DFT results

According to HSE12s, Ga3Ag2Ba (#191) has a cell volume V of 131.7 Å³ and a number of formula units Z of 1. According to PET-OMat-S+D3(BJ) (machine-learned potential), Ga5InTe3Se3 (#8) has a cell volume of 670.2 Å³, a number of formula units Z of 2 and a volume per atom of 27.92 Å³. At the PBE+U level, CoIr3O6 (#65) shows a conventional cell volume (20 atoms) of 230.4 Å³. At the PET-OMat-S (machine-learned potential) level, CdCu2GeSe2Te2 (#42) shows a volume of the conventional unit cell (32 atoms) of 851.7 Å³ and a volume per atom of 26.62 Å³. At the DFT-r2SCAN level, BaSO4 (#215) shows a cell volume (Z = 1) of 100.5 Å³ and a volume per atom of 16.75 Å³. According to rev-vdW-DF2, Al4YCe (#216) has a volume of the unit cell (24 atoms) of 494.6 Å³. At the GFN1-xTB (tight binding) level, SnGe (P63mc) shows a unit cell volume of 113.1 Å³ and a number of formula units Z of 2. According to DFT-r2SCAN, Cs2O2 (Cmce) has a volume of the conventional unit cell (16 atoms) of 420.0 Å³. According to DFT-r2SCAN, Cr2ZnSe4 (#227) has a unit cell volume (Z = 8) of 1170 Å³. At the DFT-HSE06 level, MgCu4Zn2Ga (P4/mmm) shows a volume of the unit cell of 109.4 Å³ and a number of atoms in the cell of 8. According to DFT-PBEsol, Co2Al2Si (P-3m1) has a unit-cell volume of 63.22 Å³ and a number of atoms in the cell of 5. At the rSCAN level, NaSbTe2 (R-3m) shows a volume of the conventional unit cell (hexagonal axes) of 381.5 Å³ and a number of formula units Z of 3. At the DFT-HSE06 level, TiCu4Te4 (#121) shows a cell volume (18 atoms) of 437.9 Å³. According to r²SCAN+rVV10, TcBTeO8 (C2221) has a unit-cell volume of 629.2 Å³ and a number of atoms in the cell of 44. At the DFT-r2SCAN level, SnPdRh (#62) shows a unit-cell volume (Z = 4) of 195.0 Å³. At the r²SCANh level, Ca2MgMn2(CN2)5 (C2/m) shows a cell volume (40 atoms) of 497.2 Å³ and a volume per atom of 12.43 Å³. At the DFT-r2SCAN level, Nb3CoC4 (Pm-3m) shows a unit-cell volume of 86.24 Å³, a number of formula units Z of 1 and a volume per atom of 10.78 Å³. According to DFT-r2SCAN, Pb3Sn2ZnTe6 (P4mm) has a unit cell volume (12 atoms) of 390.4 Å³ and a volume per atom of 32.54 Å³. At the EAM (force field) level, CoFe (#65) shows a unit cell volume (Z = 2) of 45.41 Å³. According to DFT-r2SCAN, GaAu2Mn (#225) has a cell volume V (16 atoms) of 263.1 Å³. At the DFT-r2SCAN level, AlAgLi2 (#216) shows a unit-cell volume (Z = 4) of 246.7 Å³. At the PET-OMAD-S (machine-learned potential) level, B3AsSb2 (P3m1) shows a volume of the conventional unit cell of 196.7 Å³ and a number of atoms in the cell of 12. According to PET-OMAD-S (machine-learned potential), Li2ZnSi (F-43m) has a volume of the unit cell (Z = 4) of 213.1 Å³. At the SCAN level, Zr2Ba2S5 (#123) shows a cell volume of 231.8 Å³, a number of atoms in the cell of 9 and a volume per atom of 25.75 Å³. At the PET-MAD-S 1.6 (machine-learned potential) level, Rh3RuHf4 (#139) shows a cell volume (Z = 2) of 275.9 Å³ and a volume per atom of 17.25 Å³. According to r²SCAN+rVV10, Mn8C3N (#12) has a unit cell volume (Z = 2) of 248.0 Å³ and a volume per atom of 10.33 Å³. At the DFT-HSE06 level, BaNb2O6 (Fm-3m) shows a conventional cell volume of 502.6 Å³ and a number of atoms in the cell of 36. According to MACE-MPA-0 (machine-learned potential), L12 AgPt3 (#221) has a cell volume V of 63.54 Å³ and a number of atoms in the cell of 4. At the DFT-r2SCAN level, fcc Ir (Fm-3m) shows a volume of the conventional unit cell (4 atoms) of 57.22 Å³. According to DFT-r2SCAN, AlInCu2Se2S2 (#1) has a unit-cell volume of 170.6 Å³ and a number of atoms in the cell of 8. At the DFT-PBEsol level, Mg3CdO4 (#8) shows a cell volume V (32 atoms) of 412.1 Å³ and a volume per atom of 12.88 Å³. At the SCAN level, SiC (P42/mnm) shows a conventional cell volume (Z = 4) of 85.66 Å³.